Calculated properties

* P63/mcm Y5Ge3(10-10) on R-3c AlF3(11-20): r2SCAN+rVV10 (remark: this method failed a lab check: work of separation) ideal work of separation 1.44 J m-2
* Hf₂Ni₂Ag (P4/mbm): r2SCAN absorptive part ε2 of the interband dielectric function averaged from 800 to 2500 nm 35
* AcNiF₆ (C2/m): r2SCAN+U Weiss temperature 2.1 K
* Ag₂P₂O₇ (C2/m): HSE06 calculated energy band gap 2.09 eV
* cubic KH(100)/cubic Sc₂O₃(110) interface: r2SCAN+rVV10 ideal work of separation 0.792 J m-2, shortest interatomic distance across the interface 2.06 Å, dipole-induced potential shift at the interface -1.30 eV
* Ti₂PdGe₂ (C2/m): r2SCAN color coordinate L* 76, a* value 1, b* coordinate in CIELAB colour space 4, C* 4
* monoclinic TiO(201̄)/orthorhombic Rb₂P₃(111) interface: r2SCAN+rVV10 shortest interatomic distance across the interface 2.58 Å, dipole-induced potential shift at the interface 0.62 eV
* BeGeN2 (Pna21): r2SCAN+rVV10 interfacial adhesion work W_adh with Ag(111) at the r²SCAN+rVV10 level 1.49 J m-2, excess energy per unit area of the interface with silver (111) at the r²SCAN+rVV10 level 1.63 J m-2, r2SCAN+rVV10 wetting ratio with Ag(111) 0.64
* ScHfAu₆ (C2/m): r2SCAN principal component of the electric field gradient at the scandium site 1.17 ×10²¹ V/m², (Vxx − Vyy)/Vzz at the Sc site 0.38, modulus of the scandium nuclear quadrupole coupling e²Qq/h 6.22 MHz, max. NQR freq. (Sc) 1.31 MHz, principal component of the electric field gradient at the hafnium site 7.52 ×10²¹ V/m²
* YPtSn₂ (P4/nmm): r2SCAN absorptive part ε2 of the interband dielectric function averaged from 800 to 2500 nm 17
* Na₃FeSc₂Ir₂O₉ (P6̄m2), double counting: following, kelvin: 600: r2SCAN+DMFT at 600 K magnetic-ion character at the poorer band edge in DMFT, set to 0 if gapless or if a wide band determines the gap 0.00 %
* Na₄Cd₄AsP₃ (P4̄3m): PET-MAD-S 1.6 (machine-learned potential) E_form -0.45 eV per atom